When CaScZr$_{2}$N$_{4}$ (Imma, no. 74) is calculated with DFT-r2SCAN, the hull distance is 32 meV atom⁻¹, the energy of cohesion is 6.49 eV per atom, the electronic DOS g(E$_{F}$) is 0.16 per eV per atom, the bare electronic specific heat coefficient γ is 2.96 mJ/(mol K²) and the theoretical density is 5.41 g/cc.

When Zr3Zn2Al (P4/mmm) is calculated with DFT-r2SCAN, the hull distance is 52 meV atom⁻¹, the energy of cohesion is 4.29 eV per atom, the electronic DOS g(E$_{F}$) is 0.66 per eV per atom, the bare electronic specific heat coefficient γ is 9.30 mJ/(mol K²) and the theoretical density is 6.42 g/cc.

We ran DFT-PBEsol on BNbO4 (I41/amd) and found that its frequency of the lowest Γ-point optical mode (negative values denote imaginary frequencies) is 142.8 cm^-1, its isotropically averaged linear thermal expansion coefficient (TEC) at 300 K is 3.081 ×10⁻⁶ K⁻¹, its basal-plane linear expansion coefficient α$_{⊥}$ at 300 K is 3.148 ×10⁻⁶ K⁻¹, its linear thermal expansivity along c at 300 K is 2.947 ×10⁻⁶ K⁻¹, its Grüneisen coefficient at a temperature of 300 K is 0.880 and its heat capacity C$_{p}$ at 300 K is 90.42 J/(mol K).

We ran PBEsol+DMFT on ZrV$_{2}$WN$_{2}$ (Pmma, no. 51) and found that its Sommerfeld coefficient γ is 7.374 mJ/(mol K²).

When Ti$_{3}$HfO (Pm$\bar{3}$m, no. 221) is calculated with PBEsol+DMFT, the Sommerfeld coefficient γ is 9.765 mJ/(mol K²).

We ran PBEsol+DMFT on Hf$_{2}$VC$_{2}$N (Imm2, no. 44) (at the lattice parameters of Hf$_{2}$NbC$_{2}$N) and found that its Sommerfeld coefficient γ is 9.168 mJ/(mol K²).

We ran PBEsol+DMFT on the (11-20) surface of Co2Ni7 (P-31m) (4.2 Å film) and found that its Sommerfeld coefficient γ is 315.90 mJ/(mol K²).

We ran r2SCAN+U, harmonic, at constant volume on Ba$_{2}$SrMoO$_{6}$ (P2$_{1}$/c, no. 14) (element: Sr) and found that its harmonic lattice specific heat at T = 298 K at the r²SCAN+U level is 207 J/(mol K).

When Sr$_{2}$InGeTe$_{5}$ (Cmc2$_{1}$, no. 36) is calculated with r2SCAN+rVV10, the hull distance is 77 meV atom⁻¹, the energy of cohesion is 3.55 eV per atom, the electronic DOS g(E$_{F}$) is 0.31 per eV per atom, the bare electronic specific heat coefficient γ is 6.57 mJ/(mol K²), the theoretical density is 5.62 g/cc and the formation energy per atom including spin-orbit coupling is -0.975 eV per atom.

We ran DFT-r2SCAN on FeRhIr (P3m1, no. 156) and found that its hull distance is 108 meV atom⁻¹, its energy of cohesion is 5.80 eV per atom, its electronic DOS g(E$_{F}$) is 1.16 per eV per atom, its bare electronic specific heat coefficient γ is 8.19 mJ/(mol K²), its theoretical density is 14.37 g/cc and its formation energy per atom including spin-orbit coupling is -0.062 eV per atom.

We ran r2SCAN+rVV10 on CrSbSe$_{3}$ (chromium antimony triselenide) (Pnma, no. 62) and found that its molar heat capacity at constant volume at 50 K is 41.5 J/(mol K), its molar heat capacity at constant volume at 100 K is 83.0 J/(mol K), its molar heat capacity at constant volume at 200 K is 111.0 J/(mol K), its molar heat capacity at constant volume at 298 K is 118.0 J/(mol K), its molar heat capacity at constant volume at 600 K is 123.0 J/(mol K) and its molar heat capacity at constant volume at 1000 K is 124.0 J/(mol K).

We ran DFT-r2SCAN on MoPd$_{3}$Cu$_{2}$ (P4/mmm, no. 123) and found that its hull distance is 21 meV atom⁻¹, its energy of cohesion is 4.37 eV per atom, its electronic DOS g(E$_{F}$) is 0.62 per eV per atom, its bare electronic specific heat coefficient γ is 8.70 mJ/(mol K²) and its theoretical density is 10.87 g/cc.